Calculated properties

Crystal & Symmetry & Theory & Percent change of axes for 1 percent of volume (a) & Percent change of axes for 1 percent of volume (c) \\
\hline
hexagonal Ni2In & - & r2SCAN & 0.31 & 0.37 \\
4H-SnSe2 & P63mc & r2SCAN+rVV10 & 0.10 & 0.79 \\
CdZn4Se5 & R3m & r2SCAN & 0.35 & 0.30 \\
D024 HfPt3 & #194 & r2SCAN & 0.33 & 0.33 \\